AgZn6Al (space group P4/mmm)
functional: DFT-r2SCAN
modulus of elasticity in shear: 27.7 GPa
Young's modulus: 75.4 GPa
Poisson coefficient: 0.36
D_calc: 7.38 g cm⁻³
inverse volume compressibility: 91.9 GPa
universal anisotropy index (5G_V/G_R + K_V/K_R − 6): 0.46